Task: estimate the r²SCAN result for intermetallic MgAg₂Al (#123).
Answer: reflectance at 450 nm 71 %, reflectance at 550 nm 69 %, reflectance at 633 nm 69 % and reflectance at 650 nm 68 %

Task: estimate the optB88-vdW result for InGa₃Al₂P₂As₄ (#1) (remark: doubtful: it includes the strain energy of another functional's geometry).
Answer: formation enthalpy -0.41 eV per atom